rhombohedral Li2ZnMnF6 (R-3, #148) was studied in r2SCAN+U, where its Li-induced volumetric strain with respect to the empty framework equals 19.2 %, its average potential vs. Li metal for complete Li removal equals 4.27 V, its average binding energy of the Li atoms equals 4.27 eV atom⁻¹, its energy of the fully Li-extracted structure relative to competing phases equals -90 meV/atom and its energy relative to competing phases after complete removal of lithium equals -90 meV/atom.